Simulation summary

Ni₂La₃S₆ (I4/mmm, no. 139) / DFT-PBEsol / cell volume: 460.5 Å³ / number of formula units Z: 2
GeTi3O8 (C2/m) / MACE-MPA-0 (machine-learned potential) / cell volume: 250.6 Å³ / number of atoms in the cell: 24
AlTiO3 (R32) / DFT-r2SCAN / cell volume (hexagonal axes): 285.0 Å³ / number of atoms in the cell: 30
LaYSbSe (P2/m) / HISS / cell volume (8 atoms): 233.7 Å³
Cr₂RbO₄ (P2₁/m, no. 11) / r2SCAN+U / cell volume (Z = 2): 195.7 Å³ / volume per atom: 13.98 Å³
ordered Sn₀.₁₂₅Si₀.₃₇₅Ge₀.₅ (P4̄m2, no. 115) / PW91 / cell volume (8 atoms): 191.4 Å³ / volume per atom: 23.92 Å³
Zr4Zn3Al (P4/mmm) / DFT-PBEsol / cell volume (Z = 1): 144.0 Å³
InS (C2/m, no. 12) / rVV10 / cell volume: 644.6 Å³ / number of formula units Z: 12 / volume per atom: 26.86 Å³
Os₂SrO₆ (P3̄1m, no. 162) / SevenNet-l3i5 (machine-learned potential) / cell volume (Z = 1): 129.5 Å³ / volume per atom: 14.39 Å³
Zn₄Mg₂GeO₈ (I4/mmm, no. 139) / SCAN+rVV10 / cell volume: 300.0 Å³ / number of atoms in the cell: 30
Ti2N2O (C2/m) / DFT-r2SCAN / cell volume: 217.6 Å³ / number of atoms in the cell: 20 / volume per atom: 10.88 Å³
TiMo6S8 (P1) / DFT-r2SCAN / cell volume: 268.9 Å³ / number of formula units Z: 1
Zn₂PtSr₃ (Pnma, no. 62) / DFT-r2SCAN / cell volume (24 atoms): 733.9 Å³ / volume per atom: 30.58 Å³
Mo₂WAlLiO₈ (Cmc2₁, no. 36) / DFT-HSE06 / cell volume: 526.2 Å³ / number of atoms in the cell: 52
monoclinic benzene (C₆H₆) / HSE06+D3 (remark: doubtful: two programs disagree under rVV10) / cell volume (Z = 2): 229.4 Å³ / volume per atom: 9.559 Å³
Pu₂K₂O₇ (P2₁/m, no. 11) / r2SCAN+U / cell volume: 352.0 Å³ / number of formula units Z: 2 / volume per atom: 16.00 Å³
AlInBeSiAs₄ (I4̄, no. 82) / r2SCAN+rVV10 / cell volume (Z = 2): 348.0 Å³
Pb2OFCl (Cmme) / SevenNet-l3i5 (machine-learned potential) / cell volume (20 atoms): 442.0 Å³
Mo₅Nb₂W (I4/mmm, no. 139) / BEEF-vdW / cell volume: 262.6 Å³ / number of formula units Z: 2
sidorenkite (Na₃MnCO₇P) / r2SCAN+U+rVV10 / cell volume: 303.9 Å³ / number of formula units Z: 2
Ga₃BO₆ (Pnma, no. 62) / DFT-r2SCAN / cell volume: 367.2 Å³ / number of atoms in the cell: 40 / volume per atom: 9.180 Å³
rock-salt YSe (Fm-3m) / SCAN / cell volume (Z = 4): 190.2 Å³
TiS₂ (I4/m, no. 87) / DFT-PBEsol / cell volume (Z = 8): 517.6 Å³
C₄H₁₂Br₄FeAs (F4̄3m, no. 216) / HSE06+D3 / cell volume: 1392 Å³ / number of formula units Z: 4